Computed values

According to r2SCAN+rVV10, ZrNbTe4 [C2/m] has an energy per unit area required to peel a layer from the bulk of 23.3 meV Å⁻².